Simulation summary

| Compound | Space group | Case | Theory | Remark | Result | experiment |
|---|---|---|---|---|---|---|
| Rb$_2$Co$_3$F$_8$ | C2/m | - | HSE06 hybrid DFT | - | calculated least direct gap 4.91 eV | - |
| Y2S3 | Pnma | - | r²SCAN+rVV10 | - | density 4.25 g/cm³; energy above competing phases -39 meV/atom; cohesive energy 6.01 eV/atom | Y2S3 (P21/m): cohesive energy 5.91 eV per atom (heats of formation); Y2S3 (monoclinic, P21/m): density 3.87 g/cm³ (theoretical density) |
| Li$_2$BaSiS$_4$ | I$\bar{4}$2m | - | r2SCAN meta-GGA | - | electrons per atom (filled shells, Ba 5p) 6.0; band centre from the valence band top (filled shells, Ba 5p) -11.76 eV; electrons per atom (filled shells, Si 3p) 2.2; electrons per atom (filled shells, S 3p) 5.0; band centre from the valence band top (filled shells, S 3p) -1.83 eV | - |
| BaCa2Al | P4/mmm | - | r2SCAN meta-GGA | - | volume 38.6 Å³ per atom | - |
| Ga2TeSe2 | I41md | - | Boltzmann equation in r²SCAN+rVV10 | - | share of the lattice thermal conductivity that is tunnelling between modes at 300 K by the Boltzmann equation in r2SCAN 2.21 %; ratio of the best direction's lattice thermal conductivity to the worst's at 300 K by the Boltzmann equation in r2SCAN 1.04; lattice thermal conductivity in its worst direction at 300 K by the Boltzmann equation in r2SCAN 3.01 W/(m K); mean width of the phonons, as a share of their frequency, at 300 K by the Boltzmann equation in r2SCAN 1.12 %; mean lattice thermal conductivity in r2SCAN with dispersion forces at 300 K 3.1 W/(m K) | - |
| rosickyite (elemental sulfur) | - | (11$\bar{2}$) slab | r²SCAN+rVV10 | - | surface energy 0.12 J/m² | - |
| YVSe$_2$S$_2$ | P$\bar{1}$ | - | HSE06 hybrid DFT | - | calculated least direct gap 1.84 eV; calculated band gap with spin-orbit coupling 1.71 eV | - |
| Mg$_2$YPd$_4$Al | R$\bar{3}$m | (11$\bar{2}$0) slab, 4.5 Å film | r2SCAN meta-GGA | - | mean distance to the nearest neighbour 2.628 Å; distance between the film's outermost nuclei 2.716 Å; shortest distance between two atoms 2.508 Å | - |
| Ca$_3$Au$_4$Al$_4$ | I$\bar{4}$3m | - | r2SCAN meta-GGA | - | volume 22.0 Å³ per atom | - |
| cobalt metatitanate (CoTiO$_3$) | R$\bar{3}$ | (10$\bar{1}$4) slab, top layer O, then 2 O, from the bulk band edges | r²SCAN+U | - | surface ionization energy 6.79 eV | - |
| WSe$_2$(0001) (P6$_3$/mmc) on top of CsAu(110) (Pm$\bar{3}$m) | - | - | r²SCAN+rVV10 | - | work of separation 0.38 J/m²; shortest distance across 3.46 Å; interface dipole 0.72 eV | - |
| ordered Ga$_{0.25}$Al$_{0.75}$N | P3m1 | - | a fit to the RPA's screening (on r²SCAN's bands) | - | inverse range of the screening 1.40 Å⁻¹ | - |
| half-Heusler TiNiSi | - | - | r2SCAN meta-GGA | - | nearest neighbours (Ni–Si) 2.40 Å; nearest neighbours (Ti–Ni) 2.40 Å | - |
| La$_2$Tc$_2$Br | P6$_3$/mmc | - | r²SCAN+rVV10 | - | mean Bader basin volume (La) 24.3 Å³; mean Bader basin volume (Tc) 23.6 Å³; mean Bader basin volume (Br) 35.4 Å³ | - |
| Hf$_2$ZrIrAg$_2$Al$_3$ | Amm2 | - | r2SCAN meta-GGA | - | quadrupole coupling size (Zr) 17.5 MHz; highest NQR line (Zr) 5.24 MHz; field gradient Vzz (Ag) -7.12 ×10²¹ V/m²; field gradient's asymmetry (Ag) 0.24 | - |
| Cd$_3$Mg$_3$Se$_5$Te | P3m1 | - | evGW0@r²SCAN | - | calculated band gap 2.36 eV | - |
| zinc tungsten oxide (ZnWO$_4$) | P2/c | - | r2SCAN meta-GGA | - | percent change of axes for 1 percent of volume (a) 0.35; percent change of axes for 1 percent of volume (b) 0.45; percent change of axes for 1 percent of volume (c) 0.21 | - |
| CaAgIn | Imm2 | - | r2SCAN meta-GGA | - | energy of formation -0.46 eV per atom | - |
| Ge2C3 | Cm | - | r2SCAN meta-GGA | - | density 5.612 g/cm³; mean distance to the nearest neighbour 1.743 Å; lattice constant a 10.39 Å; lattice constant b 3.101 Å; lattice constant c 7.615 Å; β of the conventional cell 119.0 ° | - |
| Cr$_2$Am(P$_2$O$_7$)$_2$ | P$\bar{1}$ | - | r²SCAN+U | - | electron mass (at 15° from [110]) 6.6 m_e; electron mass (at 15° from [1−10]) 8.2 m_e | - |
| Tl$_2$PbHgO$_2$ | P2$_1$/m | - | r²SCAN shifted to the HSE06 gap + SOC | - | calculated onset above band gap 0.77 eV; onset of direct absorption at 10 per μm 1.89 eV; direct absorption at 589 nm 12 per μm; efficiency of an ideal solar cell 0.5 μm thick by direct absorption 7.7 % | - |
| Ca$_5$Al$_2$N$_4$ | Cmce | - | r2SCAN meta-GGA | - | elastic constant (C11) 148 GPa; elastic constant (C12) 42.4 GPa; elastic constant (C13) 40.4 GPa; elastic constant (C22) 154 GPa; elastic constant (C23) 36.1 GPa; elastic constant (C33) 138 GPa | - |
| MgZn$_2$N$_2$ | P$\bar{3}$m1 | - | HSE06 hybrid DFT | - | calculated least direct gap 1.45 eV | - |
| Sr$_6$Ta$_2$O$_{11}$ | P1 | - | r2SCAN meta-GGA | signs depend on the cell's orientation | piezoelectric stress coefficient (e11) -0.14 C/m²; piezoelectric stress coefficient (e12) 0.11 C/m²; piezoelectric stress coefficient (e13) 0.06 C/m²; piezoelectric stress coefficient (e14) -0.01 C/m²; piezoelectric stress coefficient (e15) -0.02 C/m²; piezoelectric stress coefficient (e16) -0.10 C/m² | - |
| Y$_3$Au$_4$Zn$_2$ | Amm2 | - | r2SCAN meta-GGA | - | field gradient Vzz (Zn) -0.52 ×10²¹ V/m²; field gradient's asymmetry (Zn) 0.59; quadrupole coupling size (Zn) 1.53 MHz; highest NQR line (Zn) 0.432 MHz | - |
| ReO$_2$Cl$_3$ | Pnnm | - | r²SCAN+rVV10 shifted to the HSE06 gap | - | refractive index at 589 nm (along a) 2.47; refractive index at 589 nm (along b) 2.19; refractive index at 589 nm (along c) 2.26 | - |
| Fe4CoNi | C2/m | - | r²SCAN + SOC | - | magnetic anisotropy constant 0.31 MJ/m³; magnetic anisotropy energy 0.022 meV per magnetic atom; magnetic anisotropy field 0.32 T; magnetic hardness parameter 0.26; bound on the energy product 529 kJ/m³; spin magnetisation 2.38 T | - |
| Y3Pd2Au | P4/mmm | - | r2SCAN meta-GGA | - | mean Bader basin volume (Y) 15.6 Å³; mean Bader basin volume (Pd) 27.7 Å³; mean Bader basin volume (Au) 29.8 Å³ | - |
| Ti$_2$ReOs | Fm$\bar{3}$m | - | r2SCAN meta-GGA | - | plasma frequency 6.50 eV; rms Fermi velocity 5.98 ×10⁵ m/s; resistivity times mean free path 7.70 ×10⁻¹⁶ Ω m² | - |
| Cu$_2$ZnGeTe$_2$S$_2$ | P1 | - | r²SCAN+rVV10 | - | volume 22.2 Å³ per atom | - |
| Na$_3$Pu$_2$SbSe$_6$ | C2/m | - | r²SCAN+rVV10 | - | mean electron mass 10.00 electron masses | - |
| MnHg3S2Te2 | R-3m | - | PBEsol+DMFT | - | largest lasting moment of a d shell in the paramagnet 4.772 μB; largest instantaneous moment of a d shell 4.797 μB | - |